Computed values

| Crystal | Symmetry | Method | Cell volume V [Å³] | Number of formula units Z |
|---|---|---|---|---|
| Cd₄CCl₄ | I4/mmm, no. 139 | GGA-PBE | 360.1 | 2 |